With r2SCAN+rVV10, we obtain for ZrSe₂ (I4/m, #87) a hole effective mass in the ab plane of 0.61 mₑ and a hole eff. mass (c direction) of 0.43 mₑ. Calculations on LiZnRhF₆ (P4₂nm, #102) with r2SCAN meta-GGA yield a hole effective mass in the ab plane of 21 mₑ. Calculations on FrCuCl₂ (Cmcm, #63) with r2SCAN+rVV10 yield a hole effective mass along a of 1.9 mₑ, an effective mass of holes in the b direction of 12 mₑ and a hole eff. mass (c direction) of 38 mₑ. Calculations on ordered Ba₁.₅Ca₀.₅PBr (Cm, #8) with r2SCAN+rVV10 yield a hole eff. mass (c direction) of 4.7 mₑ, an effective mass of holes in the b direction of 4.8 mₑ and a hole effective mass perpendicular to the bc plane of 27 mₑ.